Task: estimate the r²SCAN result for NbZnAl in Amm2.
Answer: volume-normalised absorption cross-section of a small spherical particle in water over 400–700 nm 13 μm²/μm³ and volume-normalised absorption cross-section of a small spherical particle in water over 700–1350 nm 4.2 μm²/μm³

Task: estimate the r²SCAN+rVV10 shifted to the HSE06 gap result for C9H10N4O4 in P-1.
Answer: computed blueshift of the absorption onset from the bandgap 0.01 eV, direct absorption onset at α = 10 μm⁻¹ 2.79 eV, absorption coefficient at 589 nm from direct transitions 0.00 per μm and theoretical maximum power conversion efficiency of a 0.5 μm thick solar cell from direct absorption 8.7 %

Q: What does r²SCAN give for Y3Pt2Si2 in Cmcm?
A: The B0 is 116 GPa.

Task: estimate the HSE result for Mg2MnMoO6 in P1.
Answer: high-frequency dielectric constant 5.98, index of refraction 2.45, birefringence 0.438, reflectivity below the band gap 0.176 and optical polarizability 15.7 Å³ per formula unit